Simulation summary

TiMoTaC3 in C2/m / LDA (remark: doubtful: it includes the strain energy of another functional's geometry) / ΔE vs. Imm2 order: 3.343 meV per atom